α-MoO3 (Pnma, no. 62), temperature: 600 K | r²SCAN+rVV10 | median free path (heat carriers): 5.2 nm | median speed (heat carriers): 3.3 km/s | median lifetime (heat carriers): 1.7 ps
CuAl3As2Se2 (P-4m2, no. 115), As vacancy | DD-RSH-CAM (remark: further charges may be stable) | transition level above valence band (+1/-1): 1.10 eV | transition level below conduction band (+1/-1): 1.34 eV | transition level above valence band (-1/-2): 2.31 eV | transition level below conduction band (-1/-2): 0.13 eV | transition level above valence band (-2/-3): 2.40 eV | transition level below conduction band (-2/-3): 0.04 eV
β-Lu2Si2O7, at a pressure of 1.5 GPa | HSE06+BSE (remark: doubtful) | binding energy of the lowest direct exciton: 1.058 eV | energy of the lowest bright exciton: 5.487 eV | refractive index at 589 nm with excitons: 1.845 [experiment: Lu2Si2O7 (C2/m): refractive index 1.74 (Ce-doped)]
SrCuZn2Sn (Imm2, no. 44) | r2SCAN meta-GGA | theoretical band gap: 0.00 eV
Nb2PdS6 (C2/m) | r²SCAN+rVV10 | theoretical band gap: 0.00 eV
corundum-type V2O3 | DFT (PBEsol) | density of states within about 0.2 eV of the Fermi level: 0.306 states/eV per atom | spin polarisation near the Fermi level: 22.63 % | largest spin moment on one atom: 1.013 μB [experiment: ordered moment 1.2 μB (for V)]
LiPdGeO4 (Imma, no. 74) | r2SCAN meta-GGA | energy above hull: 43 meV/atom | cohesive energy: 4.44 eV/atom | density: 5.53 g/cm³
zinc-blende GeSi (F-43m) | r2SCAN meta-GGA | strain at the best match to Si(111) that keeps its symmetry: 1.9 % | smallest cell that fits Si(111) within 2%: 13 Å² | strain at the best simple match to Si(111) that keeps its symmetry: 1.9 % | strain at the best simple match to Si(111): 1.9 %